First-principles data

At the HISS level, monoclinic K3Br2ClF6 (C2/m, No. 12) shows a unit cell volume of 570.3 Å³ and a number of formula units Z of 2.
At the vdW-DF3-opt2 level, defect chalcopyrite HgIn2Te4 shows a unit cell volume (14 atoms) of 493.5 Å³ and a volume per atom of 35.25 Å³.
At the LAK level, orthorhombic bismuth selenoiodide (Pnma, No. 62) shows a unit cell volume of 446.9 Å³ and a number of atoms in the cell of 12.
According to PBEsol, cubic BaPtP (P213, No. 198) has a unit cell volume (Z = 4) of 277.7 Å³ and a volume per atom of 23.14 Å³.
At the LAK level, fcc copper shows a cell volume (4 atoms) of 48.77 Å³.
According to PET-OMat-S (machine-learned potential), rhombohedral Co5Pt2Ni (R3m, No. 160) has a conventional cell volume (hexagonal axes) of 296.8 Å³ and a number of atoms in the cell of 24.
At the r2SCAN level, tetragonal NiRhGe4 (P4/mmm, No. 123) shows a unit-cell volume of 96.36 Å³, a number of formula units Z of 1 and a volume per atom of 16.06 Å³.
At the SCAN level, trigonal MoHfP2 (P-3m1, No. 164) shows a unit cell volume of 63.43 Å³ and a number of formula units Z of 1.
According to rev-vdW-DF2, trigonal platinum ditelluride (P-3m1, No. 164) has a cell volume V of 75.27 Å³ and a number of atoms in the cell of 3.
At the HSE06 level, monoclinic Li6AsPS2Se6 (Cm, No. 8) shows a unit cell volume of 719.8 Å³, a number of atoms in the cell of 32 and a volume per atom of 22.50 Å³.
According to PBE, monoclinic Ta4VC5 (C2/m, No. 12) has a cell volume V of 217.6 Å³, a number of formula units Z of 2 and a volume per atom of 10.88 Å³.
At the r2SCAN level, ScZr3Ni2 (Pmc21) shows a unit cell volume (Z = 2) of 225.5 Å³.